Computed values

Crystal	Space group	Functional	Result
tetragonal La2Mo2N5	P4/mmm	r²SCAN	energy above the ground-state hull 33 meV per atom; energy of cohesion 5.94 eV per atom; density of states at the Fermi energy 0.24 per eV per atom; bare Sommerfeld coefficient 5.04 mJ/(mol K²); density ρ 7.34 g/cm3
cubic NiCuSb	F-43m	r²SCAN	energy above the ground-state hull 75 meV per atom; energy of cohesion 3.79 eV per atom; density of states at the Fermi energy 0.48 per eV per atom; bare Sommerfeld coefficient 3.36 mJ/(mol K²); density ρ 8.40 g/cm3; DFT+SOC formation energy -0.091 eV per atom
tetragonal Pd4Ag3Al	I4/mmm	r²SCAN	energy above the ground-state hull 37 meV per atom; energy of cohesion 3.90 eV per atom; density of states at the Fermi energy 0.25 per eV per atom; bare Sommerfeld coefficient 4.72 mJ/(mol K²); density ρ 10.36 g/cm3
tetragonal MgHf2CoIr2Al2	P-4m2	r²SCAN	energy above the ground-state hull 59 meV per atom; energy of cohesion 5.83 eV per atom; density of states at the Fermi energy 0.36 per eV per atom; bare Sommerfeld coefficient 6.80 mJ/(mol K²); density ρ 11.65 g/cm3; DFT+SOC formation energy -0.757 eV per atom
triclinic AgIrO3	P-1	r²SCAN	energy above the ground-state hull 57 meV per atom; energy of cohesion 4.28 eV per atom; density of states at the Fermi energy 0.25 per eV per atom; bare Sommerfeld coefficient 2.95 mJ/(mol K²); density ρ 8.76 g/cm3; DFT+SOC formation energy -0.607 eV per atom
NbNi4Al5	P4/mmm	r²SCAN	energy above the ground-state hull 25 meV per atom; energy of cohesion 4.92 eV per atom; density of states at the Fermi energy 0.37 per eV per atom; bare Sommerfeld coefficient 8.6 mJ/(mol K²); density ρ 6.05 g/cm3
YAu4Ga2Al	R-3m	r²SCAN	energy above the ground-state hull 77 meV per atom; energy of cohesion 3.87 eV per atom; density of states at the Fermi energy 0.33 per eV per atom; bare Sommerfeld coefficient 6.24 mJ/(mol K²); density ρ 11.68 g/cm3; DFT+SOC formation energy -0.503 eV per atom
tetragonal Ti3Rh12Sn	P4/mmm	r²SCAN	energy above the ground-state hull 2 meV per atom; energy of cohesion 5.74 eV per atom; density of states at the Fermi energy 0.84 per eV per atom; bare Sommerfeld coefficient 31.8 mJ/(mol K²); density ρ 10.91 g/cm3; DFT+SOC formation energy -0.573 eV per atom
monoclinic Li3PuTi2Se6	C2/m	r²SCAN	energy above the ground-state hull 33 meV per atom; energy of cohesion 4.21 eV per atom; density of states at the Fermi energy 0.17 per eV per atom; bare Sommerfeld coefficient 4.7 mJ/(mol K²); density ρ 5.54 g/cm3; DFT+SOC formation energy -1.498 eV per atom
orthorhombic CoNi5Ir2	Pbam	r²SCAN	energy above the ground-state hull 34 meV per atom; energy of cohesion 5.26 eV per atom; density of states at the Fermi energy 1.00 per eV per atom; bare Sommerfeld coefficient 18.88 mJ/(mol K²); density ρ 13.08 g/cm3; DFT+SOC formation energy 0.011 eV per atom
tetragonal Hf4RhZn3	P4/mmm	r²SCAN	energy above the ground-state hull 28 meV per atom; energy of cohesion 4.81 eV per atom; density of states at the Fermi energy 0.38 per eV per atom; bare Sommerfeld coefficient 7.20 mJ/(mol K²); density ρ 11.99 g/cm3; DFT+SOC formation energy -0.396 eV per atom
tetragonal Sc2MgAg2Au2In	P-4m2	r²SCAN	energy above the ground-state hull 35 meV per atom; energy of cohesion 3.63 eV per atom; density of states at the Fermi energy 0.46 per eV per atom; bare Sommerfeld coefficient 8.72 mJ/(mol K²); density ρ 9.27 g/cm3; DFT+SOC formation energy -0.555 eV per atom